- CoCuC$_2$ (Amm2, orthorhombic): RPBE (remark: another spin order may be lower) magnetic moment per formula unit 1.25 μB
- Ba4Ag6F19 (I23): DFT (r2SCAN) total magnetic moment 5.00 μB/formula unit
- Ba$_3$B$_{12}$Se$_2$ (I4/mmm, tetragonal): DFT (r2SCAN) net moment per formula unit 0.00 μB
- PuPt$_3$ (P4/mmm, tetragonal): DFT (LDA) (remark: not the ground state) net moment 0.00 μB/formula unit
- ThIr$_2$Al$_3$ (P6/mmm, hexagonal): DFT (r2SCAN) magnetic moment 0.00 μB/formula unit
- PbSnTe$_2$ (R3m, rhombohedral): DFT (r2SCAN) magnetic moment per formula unit 0.00 μB
- V3Si2O8 (Cmce): DFT (r2SCAN) total spin moment per formula unit 0.00 μB
- SrY$_3$Bi$_4$ (Pm$\bar{3}$m, cubic): DFT (r2SCAN) magnetic moment 0.00 μB/formula unit
- Tl$_2$ZrTa$_2$WO$_{11}$ (C2/c, monoclinic): DFT (r2SCAN) total magnetic moment 0.00 μB per formula unit
- YSc$_2$Zn (Immm, orthorhombic): DFT (r2SCAN) magnetic moment 0.00 μB per formula unit
- Sr$_8$Y$_4$CuW$_3$O$_{24}$ (P$\bar{1}$, triclinic): hybrid DFT (HSE06) total spin moment per formula unit 0.00 μB
- Np$_2$Ni$_{13}$Rh$_8$B$_6$ (Fm$\bar{3}$m, cubic): DFT (r2SCAN) (remark: the magnetic order is undecided) total moment μ$_{tot}$ 0.81 μB per formula unit